{"formula": "TaRhNi4", "sg": "F-43m, No. 216", "xc": "PET-OMat-S (machine-learned potential)", "volume of the conventional unit cell [Å³]": 293.3, "number of atoms in the cell": 24}
{"formula": "U3Os3Pt2Si", "sg": "R3m, No. 160", "xc": "r2SCAN", "volume of the conventional unit cell (hexagonal axes, Z = 6) [Å³]": 953.1, "volume per atom [Å³]": 17.65}
{"formula": "MnCuZn6", "sg": "P4/mmm", "xc": "HISS", "volume of the conventional unit cell (8 atoms) [Å³]": 114.7, "volume per atom [Å³]": 14.34}
{"formula": "BaCaCuZn4Ge3", "sg": "P-4m2, No. 115", "xc": "r2SCAN", "volume of the conventional unit cell [Å³]": 394.7, "number of formula units Z": 2}
{"formula": "Ti2NbCu", "sg": "Fm-3m", "xc": "PBEsol", "volume of the conventional unit cell (16 atoms) [Å³]": 242.5}
{"formula": "Hf2P2S", "sg": "P-3m1, No. 164", "xc": "PET-OMAD-S+D3(BJ) (machine-learned potential)", "remark": "doubtful: it relaxed to a cell whose proportions differ from the given one's by over 8%", "volume of the conventional unit cell [Å³]": 82.03, "number of formula units Z": 1}
{"formula": "InSn2Te3", "sg": "P-3m1, No. 164", "xc": "PET-MAD-S 1.6 (machine-learned potential)", "volume of the conventional unit cell [Å³]": 190.8, "number of formula units Z": 1}
{"formula": "fluorite-type PtGa2", "sg": "Fm-3m, No. 225", "xc": "PBE", "volume of the conventional unit cell (12 atoms) [Å³]": 217.2}
{"formula": "ZrTi3N4", "sg": "P4/mmm, No. 123", "xc": "MACE-MPA-0 (machine-learned potential)", "volume of the conventional unit cell [Å³]": 83.25, "number of formula units Z": 1}
{"formula": "YInOSe2", "sg": "P4/nmm, No. 129", "xc": "HSE06", "volume of the conventional unit cell [Å³]": 211.5, "number of atoms in the cell": 10}
{"formula": "D019 WCo3", "sg": "P63/mmc", "xc": "r2SCAN", "volume of the conventional unit cell [Å³]": 92.00, "number of formula units Z": 2}
{"formula": "GdCuSn", "sg": "P63mc, No. 186", "xc": "PET-OMat-S (machine-learned potential)", "volume of the conventional unit cell (6 atoms) [Å³]": 133.3}
{"formula": "C10H12BrNO4", "sg": "P-1", "xc": "r²SCAN+rVV10", "volume of the conventional unit cell (Z = 2) [Å³]": 543.2}
{"formula": "cubic perovskite CsHgF3", "xc": "WC", "volume of the conventional unit cell (5 atoms) [Å³]": 93.04}
{"formula": "MoCu4", "sg": "I4/m, No. 87", "xc": "HSE06", "volume of the conventional unit cell [Å³]": 126.5, "number of formula units Z": 2, "volume per atom [Å³]": 12.65}
{"formula": "Hf6NiPt", "sg": "Pm-3, No. 200", "xc": "MS1", "volume of the conventional unit cell (Z = 1) [Å³]": 149.7, "volume per atom [Å³]": 18.71}
{"formula": "HfZr3Pt2N2", "sg": "P3m1", "xc": "mBEEF", "volume of the conventional unit cell [Å³]": 123.3, "number of formula units Z": 1}
{"formula": "PdCu8", "sg": "I4/mmm, No. 139", "xc": "r2SCAN", "volume of the conventional unit cell (Z = 2) [Å³]": 214.2}
{"formula": "ScAuGe", "sg": "P63mc", "xc": "PBE", "volume of the conventional unit cell [Å³]": 114.3, "number of formula units Z": 2}
{"formula": "Pb5STe4", "sg": "Immm, No. 71", "xc": "PBEsol", "volume of the conventional unit cell [Å³]": 637.0, "number of formula units Z": 2, "volume per atom [Å³]": 31.85}
{"formula": "Sr2PdPtSn6", "sg": "Amm2, No. 38", "xc": "rMS-RPBEl", "volume of the conventional unit cell [Å³]": 528.7, "number of atoms in the cell": 20}
{"formula": "CaNi4B", "sg": "P6/mmm, No. 191", "xc": "r2SCAN", "volume of the conventional unit cell [Å³]": 146.4, "number of formula units Z": 2}
{"formula": "Zr5CuSb3", "sg": "P63/mcm, No. 193", "xc": "r2SCAN", "volume of the conventional unit cell [Å³]": 374.0, "number of formula units Z": 2}
{"formula": "CsAgPdSe2", "sg": "Imm2", "xc": "r2SCAN", "volume of the conventional unit cell (10 atoms) [Å³]": 297.2}
{"formula": "CoAgSn6", "sg": "R-3, No. 148", "xc": "PET-OMat-S (machine-learned potential)", "volume of the conventional unit cell (hexagonal axes) [Å³]": 594.5, "number of formula units Z": 3}
{"formula": "Pb3HfZr2O9", "sg": "Cmmm, No. 65", "xc": "r2SCAN", "volume of the conventional unit cell (30 atoms) [Å³]": 428.8, "volume per atom [Å³]": 14.29}
{"formula": "Rb2TiMoF6", "sg": "Fm-3m, No. 225", "xc": "PBE", "volume of the conventional unit cell [Å³]": 635.2, "number of formula units Z": 4}
{"formula": "Y4N2SF2", "sg": "R-3m, No. 166", "xc": "r2SCAN", "volume of the conventional unit cell (hexagonal axes, 27 atoms) [Å³]": 420.9}
{"formula": "Ru3Pd", "sg": "Pm-3m", "xc": "PBEsol", "volume of the conventional unit cell (Z = 1) [Å³]": 54.33}
{"formula": "Sn3MoO6", "sg": "P-1, No. 2", "xc": "r²SCAN+rVV10", "volume of the conventional unit cell (Z = 2) [Å³]": 291.0, "volume per atom [Å³]": 14.55}
{"formula": "2H-molybdenum diselenide", "xc": "optB86b-vdW", "volume of the conventional unit cell [Å³]": 123.1, "number of formula units Z": 2, "volume per atom [Å³]": 20.52}
{"formula": "Ta2CoAs", "sg": "Amm2", "xc": "r2SCAN", "volume of the conventional unit cell (Z = 2) [Å³]": 121.5, "volume per atom [Å³]": 15.19}